Computed values

Mg1 Ru2 Y3 [P4/mmm, no. 123] | r²SCAN | bulk modulus: 68 GPa
orthorhombic dimolybdenum carbide (111)/cubic carbon(100) interface | r2SCAN+rVV10 (remark: this method failed a lab check: work of separation) | work of separation: 4.44 J/m²
Sc2Co3Si [P63/mmc] | r²SCAN | mean phonon frequency (Sc): 203 cm-1 | mean phonon frequency (Co): 193 cm-1 | mean phonon frequency (Si): 285 cm-1
K3 S8 Sc3 Zr1 [R-3m, no. 166] | r²SCAN | energy above hull: 1 meV/atom | cohesive energy: 4.94 eV/atom | density: 2.73 g/cm³
cubic LuPd(100)/orthorhombic zinc monoarsenide (100) interface | r2SCAN+rVV10 (remark: this method failed a lab check: work of separation) | work of separation: 2.40 J/m²
Br5 Ca2 Cd1 I1 [Cm, no. 8] | rVV10 | theoretical band gap: 2.3 eV
Br1 Cs2 I3 Sn1 [I4mm, no. 107] | GGA-PBEsol | hole mass (harmonic mean over directions): 0.118 m_e
F6 Pb1 Ra1 [R-3, no. 148] | r²SCAN | theoretical least direct gap slope with log volume: 0.96 eV | hydrostatic bulk modulus: 38.4 GPa
Au1 Co1 Zn6 [C2/m, no. 12] | r²SCAN | energy above hull: 79 meV/atom | cohesive energy: 2.17 eV/atom | density: 9.48 g/cm³ | formation energy with spin-orbit coupling: -0.051 eV/atom
Au1 Nb5 Ru6 [Immm, no. 71] | r²SCAN | electrons per atom (filled shells, Nb 4d): 4.0 | band centre from the Fermi level (filled shells, Nb 4d): -3.39 eV | electrons per atom (filled shells, Ru 4d): 7.3 | band centre from the Fermi level (filled shells, Ru 4d): -3.10 eV | electrons per atom (filled shells, Au 5d): 9.5 | band centre from the Fermi level (filled shells, Au 5d): -5.40 eV
Sr2Pt4AgSi3 [P-4m2] | r²SCAN | shear modulus: 24.1 GPa | Young's modulus: 68.0 GPa | Poisson ratio: 0.41 | density: 9.97 g/cm³ | hydrostatic bulk modulus: 122 GPa | universal anisotropy index: 0.67
Mn3 Se2 Sn2 [R-3m, no. 166] | GGA-PBEsol | density of states within about 0.2 eV of the Fermi level: 0.486 states/eV per atom | spin polarisation near the Fermi level: -12.75 % | largest spin moment on one atom: 1.847 μB | magnetocrystalline anisotropy (positive for an easy axis): 0.092 meV/atom | magnetocrystalline anisotropy per volume (positive for an easy axis): 0.869 MJ/m³ | orbital moment of the most magnetic element: 0.034 μB
Ag4 Po1 Se1 [Amm2, no. 38] | r²SCAN | energy of formation: 0.0 eV per atom
C14H14N8NiO2 [P2_1/c, no. 14] | HSE06 | theoretical layer band gap: 3.03 eV
Ca1 Co4 Ge6 [I-42m, no. 121] | r²SCAN | colour CIELAB (L*): 78 | colour CIELAB (a*): -3 | colour CIELAB (b*): 3 | colour CIELAB (C*): 4
orthorhombic zirconium digermanide (010)/hexagonal chromium disilicide (10-10) interface | r2SCAN+rVV10 | shortest distance across: 2.41 Å